Formula  Symmetry  Theory  Result
Y3ZrPt12  P4/mmm  r2SCAN  interband imaginary permittivity ε″ at 3 eV 22; interband imaginary permittivity ε″ at 5 eV 11
monoclinic I5SiY4  C2/m  r2SCAN+rVV10  interband imaginary permittivity ε″ at 3 eV 2.7; interband imaginary permittivity ε″ at 5 eV 3.9
tetragonal AgGa6  P4/mmm  r2SCAN  interband imaginary permittivity ε″ at 0.5 eV 61; interband imaginary permittivity ε″ at 0.75 eV 62; interband imaginary permittivity ε″ at 1 eV 75; interband imaginary permittivity ε″ at 1.25 eV 59; interband imaginary permittivity ε″ at 1.5 eV 46; interband imaginary permittivity ε″ at 2 eV 40
hexagonal Hf4InN2S  P-6m2  r2SCAN  interband imaginary permittivity ε″ at 3 eV 13; interband imaginary permittivity ε″ at 5 eV 6.0
tetragonal GeNb2SiY2  P4mm  r2SCAN  interband imaginary permittivity ε″ at 0.5 eV 24; interband imaginary permittivity ε″ at 0.75 eV 17; interband imaginary permittivity ε″ at 1 eV 15; interband imaginary permittivity ε″ at 1.25 eV 17; interband imaginary permittivity ε″ at 1.5 eV 19; interband imaginary permittivity ε″ at 2 eV 18
CaIrGe2  Cmcm  r2SCAN  interband imaginary permittivity ε″ at 0.5 eV 44; interband imaginary permittivity ε″ at 0.75 eV 28; interband imaginary permittivity ε″ at 1 eV 27; interband imaginary permittivity ε″ at 1.25 eV 24; interband imaginary permittivity ε″ at 1.5 eV 17; interband imaginary permittivity ε″ at 2 eV 11
tetragonal AsOPdY  P4/nmm  r2SCAN  interband imaginary permittivity ε″ at 3 eV 9.0; interband imaginary permittivity ε″ at 5 eV 6.3
tetragonal Co2Hf5Ir  I4/mcm  r2SCAN  interband imaginary permittivity ε″ at 3 eV 16; interband imaginary permittivity ε″ at 5 eV 9.7
cubic CoFeIrZn  F-43m  r2SCAN  interband imaginary permittivity ε″ at 0.5 eV 22; interband imaginary permittivity ε″ at 0.75 eV 19; interband imaginary permittivity ε″ at 1 eV 16; interband imaginary permittivity ε″ at 1.25 eV 15; interband imaginary permittivity ε″ at 1.5 eV 18; interband imaginary permittivity ε″ at 2 eV 36
Ga3Al7  C2/m  r2SCAN  interband imaginary permittivity ε″ at 0.5 eV 167; interband imaginary permittivity ε″ at 0.75 eV 65; interband imaginary permittivity ε″ at 1 eV 36; interband imaginary permittivity ε″ at 1.25 eV 29; interband imaginary permittivity ε″ at 1.5 eV 50; interband imaginary permittivity ε″ at 2 eV 24
tetragonal As2CuSr  I4/mmm  r2SCAN  interband imaginary permittivity ε″ at 3 eV 6.1; interband imaginary permittivity ε″ at 5 eV 8.0
orthorhombic La3Ru3Zn8  Immm  r2SCAN  interband imaginary permittivity ε″ at 0.5 eV 89; interband imaginary permittivity ε″ at 0.75 eV 64; interband imaginary permittivity ε″ at 1 eV 41; interband imaginary permittivity ε″ at 1.25 eV 34; interband imaginary permittivity ε″ at 1.5 eV 29; interband imaginary permittivity ε″ at 2 eV 19
orthorhombic CuIn4Sr  Cmcm  r2SCAN  interband imaginary permittivity ε″ at 0.5 eV 112; interband imaginary permittivity ε″ at 0.75 eV 70; interband imaginary permittivity ε″ at 1 eV 53; interband imaginary permittivity ε″ at 1.25 eV 48; interband imaginary permittivity ε″ at 1.5 eV 41; interband imaginary permittivity ε″ at 2 eV 21
tetragonal MgY5  P4/mmm  r2SCAN  interband imaginary permittivity ε″ at 3 eV 10; interband imaginary permittivity ε″ at 5 eV 3.3
Mg2ZnIn3  Cm  r2SCAN  interband imaginary permittivity ε″ at 0.5 eV 134; interband imaginary permittivity ε″ at 0.75 eV 62; interband imaginary permittivity ε″ at 1 eV 42; interband imaginary permittivity ε″ at 1.25 eV 30; interband imaginary permittivity ε″ at 1.5 eV 24; interband imaginary permittivity ε″ at 2 eV 23
tetragonal Ga2Mo2Y  I4/mmm  r2SCAN  interband imaginary permittivity ε″ at 0.5 eV 18; interband imaginary permittivity ε″ at 0.75 eV 15; interband imaginary permittivity ε″ at 1 eV 22; interband imaginary permittivity ε″ at 1.25 eV 30; interband imaginary permittivity ε″ at 1.5 eV 31; interband imaginary permittivity ε″ at 2 eV 27
orthorhombic Ag2Al5Y  Immm  r2SCAN  interband imaginary permittivity ε″ at 3 eV 20; interband imaginary permittivity ε″ at 5 eV 4.2
Mg6ZnGa2  C2/m  r2SCAN  interband imaginary permittivity ε″ at 0.5 eV 128; interband imaginary permittivity ε″ at 0.75 eV 83; interband imaginary permittivity ε″ at 1 eV 59; interband imaginary permittivity ε″ at 1.25 eV 49; interband imaginary permittivity ε″ at 1.5 eV 38; interband imaginary permittivity ε″ at 2 eV 19
orthorhombic AlB6Sc2  Pbam  r2SCAN  interband imaginary permittivity ε″ at 3 eV 12; interband imaginary permittivity ε″ at 5 eV 8.2
tetragonal La5Te4Tl  I4/m  r2SCAN+rVV10  interband imaginary permittivity ε″ at 0.5 eV 24; interband imaginary permittivity ε″ at 0.75 eV 15; interband imaginary permittivity ε″ at 1 eV 17; interband imaginary permittivity ε″ at 1.25 eV 13; interband imaginary permittivity ε″ at 1.5 eV 11; interband imaginary permittivity ε″ at 2 eV 7.9
Sr5Pb3  I4/mcm  r2SCAN  interband imaginary permittivity ε″ at 3 eV 9.3; interband imaginary permittivity ε″ at 5 eV 4.4
hexagonal Fe3MnZr2  P63/mmc  r2SCAN  interband imaginary permittivity ε″ at 3 eV 16; interband imaginary permittivity ε″ at 5 eV 11
tetragonal Co2NbZn  P4/mmm  r2SCAN  interband imaginary permittivity ε″ at 0.5 eV 46; interband imaginary permittivity ε″ at 0.75 eV 41; interband imaginary permittivity ε″ at 1 eV 32; interband imaginary permittivity ε″ at 1.25 eV 31; interband imaginary permittivity ε″ at 1.5 eV 28; interband imaginary permittivity ε″ at 2 eV 23
hexagonal Pd2SnZr  P63/mmc  r2SCAN  interband imaginary permittivity ε″ at 0.5 eV 19; interband imaginary permittivity ε″ at 0.75 eV 25; interband imaginary permittivity ε″ at 1 eV 32; interband imaginary permittivity ε″ at 1.25 eV 18; interband imaginary permittivity ε″ at 1.5 eV 9.9; interband imaginary permittivity ε″ at 2 eV 13